DFT results

At the DFT-r2SCAN level, RuCo2GeSi2 (Amm2) (-1% uniaxial strain along [001]) shows a density of electronic states g(E) within roughly 0.2 eV on either side of the Fermi level of 0.229 states/eV per atom, a spin polarisation in the vicinity of the Fermi level of 36.04 %, a highest spin moment of any atom of 1.035 μB, a strain energy Es of 0.745 meV atom⁻¹ and a uniaxial tensile stress (negative in compression) of -1.951 GPa.

At the r2SCAN+rVV10 with HSE06 band edges level, a cubic LaNi2 (100)/hexagonal AlN (11-20) Schottky contact (remark: this method failed a lab check: a barrier's change between two metals on one substrate) shows an n-type Schottky barrier height of 2.57 eV and a p-type Schottky barrier height of 3.08 eV.

At the DFT-r2SCAN level, Ru4BaB4 (P42/n) shows a R(450 nm) of 51 %, a R(550 nm) of 50 %, a R(633 nm) of 52 % and a R(650 nm) of 52 %.

According to B3LYP, Cu4YBa2O8 (Cmmm) has a magnetic moment per atom of 0.0 μB per atom.

At the DFT-HSE06 level, Cr2SnV3P6O24 (P1) shows a largest unsigned sphere-projected magnetic moment among chromium sites of 3.20 μB and a largest unsigned sphere-projected magnetic moment among vanadium sites of 1.51 μB.

At the r2SCAN+U level, NpCsBr6 (P-31c) shows an energy above the hull (EAH) of 84 meV atom⁻¹ and a theoretical density of 4.20 g/cm^3.

According to DFT-r2SCAN, AlCuBa (Pnma) has a R(450 nm) of 56 %, a R(550 nm) of 56 %, a R(633 nm) of 60 % and a R(650 nm) of 60 %.

According to DFT-r2SCAN, Na2SnGe2O8H2 (P-1) has an elastic constant C45 of 0.6 GPa, an elastic constant C46 of -0.5 GPa and an elastic constant C56 of -2.9 GPa.